| crystal | symmetry | functional | result |
|---|---|---|---|
| C24H24MnN2O8 | P-1 | r²SCAN+rVV10 | number of electrons in occupied 2p states per C atom 2.6; carbon 2p band centre (filled states only, valence band top at zero) -6.34 eV; number of electrons in occupied 2p states per O atom 4.9; oxygen 2p band centre (filled states only, valence band top at zero) -5.17 eV |
| BaMg2Hf2O7 | I4/mmm, no. 139 | r²SCAN | number of electrons in occupied 5p states per Ba atom 5.9; barium 5p band centre (filled states only, valence band top at zero) -11.08 eV; number of electrons in occupied 5d states per Hf atom 1.8; hafnium 5d band centre (filled states only, valence band top at zero) -3.30 eV; number of electrons in occupied 2p states per O atom 5.2; oxygen 2p band centre (filled states only, valence band top at zero) -2.28 eV |